Simulation summary

compound	space group	functional	energy above the convex hull [meV per atom]	atomization energy per atom [eV/atom]	DOS at E_F [per eV per atom]	bare Sommerfeld coefficient [mJ/(mol K²)]	density [g/cc]
Ba₂GeSi	P2₁/m	r2SCAN meta-GGA	6	3.77	0.23	2.16	4.82
Lu3CdN	Pm-3m	r2SCAN meta-GGA	0.0	4.77	0.14	1.65	10.62